## BaSr3O4 in Cmmm, N on the O site (NO), 4i site at (0, 0.26, 0), under the growth conditions most favorable for the defect
r2SCAN with HSE06 band edges results
defect formation energy at mid-gap: 1.16 eV

## BaBi2O4 in C2/m, F on the O site (FO), 4i site at (0.34, 0, 0.58), under the growth conditions most favorable for the defect
r2SCAN+rVV10 with HSE06 band edges results
defect formation energy at mid-gap: -0.04 eV

## rock-salt lead(II) selenide, Er on the Pb site, in the growth regime where the defect forms most readily
r2SCAN+rVV10 with HSE06 band edges results
remark: further charges may be stable
defect formation energy at mid-gap: -0.17 eV

## MoFe2P12 in Pbcn, Se on the P site (SeP), 8d site (0.09, 0.44, 0.36), growth conditions most favorable to the defect
r2SCAN with HSE06 band edges results
remark: further charges may be stable
defect formation energy at mid-gap: 0.70 eV

## elpasolite Cs2NaScF6 in Fm-3m, F-site vacancy (VF), at the defect's most favorable μ limit
r2SCAN with HSE06 band edges results
defect formation energy at mid-gap: -1.25 eV

## perovskite CaZrS3, H interstitial (H_i), at the defect's most favorable μ limit
r2SCAN with HSE06 band edges results
defect formation energy at mid-gap: 0.71 eV

## alpha-GeTe in R3m, F on Te's site, in the growth that favours it most
r2SCAN+rVV10 with HSE06 band edges results
defect formation energy at mid-gap: 1.61 eV

## LaGeBO5 in P31, Ge vacancy, in the growth that favours it most
r2SCAN with HSE06 band edges results
defect formation energy at mid-gap: 2.77 eV

## MgCd4Se5 in I-4, Se-site vacancy (VSe), Wyckoff 2c, x = 0, y = 0.5, z = 0.25, in the chemical potential limit that most favors the defect
r2SCAN+rVV10 with HSE06 band edges results
remark: further charges may be stable
defect formation energy at mid-gap: 1.34 eV

## X2 phase Y2SiO5, Zr on the Y site (ZrY), 8f (0.14, 0.12, 0.84), growth conditions giving the lowest defect formation energy
r2SCAN with HSE06 band edges results
defect formation energy at mid-gap: -0.75 eV

## GeSiS3 in P2_1/c, antisite S on the Si sublattice (SSi), at the defect's most favorable μ limit
r2SCAN+rVV10 with HSE06 band edges results
defect formation energy at mid-gap: 2.98 eV

## Rb2Cu2TiS4 in P4_2/mcm, Rb-site vacancy (VRb), at the defect's most favorable μ limit
r2SCAN with HSE06 band edges results
remark: further charges may be stable
defect formation energy at mid-gap: -0.50 eV